With DFT-PBE, we obtain for Pt9La2B6 (P6/mmm, #191) a net magnetization of 0.0 μB/atom.
Calculations on Rb3Nb3O12B2 (P31m, #157) with DFT (r2SCAN) yield a net magnetization of 0.0 μB/atom.
With DFT-PBEsol, we obtain for ZrGeAs (P4/nmm) a net magnetization of 0.0 μB/atom.
Calculations on Pt3Rb2O4 (Fmmm, #69) with hybrid DFT (HSE06) yield a net magnetization of 0.0 μB/atom.
Calculations on Hg2GeSe2S2 (C2, #5) with DFT (r2SCAN) yield a net magnetization of 0.0 μB/atom.
With DFT (r2SCAN), we obtain for GaInPd3Li3Ge4 (Pbam, #55) a net magnetization of 0.0 μB/atom.
With PBE+U, we obtain for Bi3Ni2O7 (Cmc21, #36) a net magnetization of 0.0 μB/atom.
With r²SCAN+rVV10, we obtain for Al2EuSe4 (Cccm, #66) (remark: the magnetic order is undecided) a net magnetization of 1.0 μB/atom.
With DFT (r2SCAN), we obtain for AgLa3GeSe7 (P63, #173) a net magnetization of 0.0 μB/atom.
With r²SCAN+rVV10, we obtain for SrPd2Ge2 (I4/mmm) a net magnetization of 0.0 μB/atom.
Calculations on ordered AlI1.5Br1.5 (P31m, #157) with rev-vdW-DF2 yield a net magnetization of 0.0 μB/atom.
Calculations on PdPS (P2/c, #13) with r²SCAN+rVV10 yield a net magnetization of 0.0 μB/atom.
Calculations on Be4OF6 (Pmn21, #31) with r²SCAN+rVV10 yield a net magnetization of 0.0 μB/atom.
With DFT (r2SCAN), we obtain for ZnMg2O3 (P-3m1, #164) a net magnetization of 0.0 μB/atom.
Calculations on PaAlSr2O6 (I4/m, #87) with DFT-PBE yield a net magnetization of 0.0 μB/atom.
Calculations on ordered W0.5Mo0.5B (I41md, #109) with DFT (r2SCAN) yield a net magnetization of 0.0 μB/atom.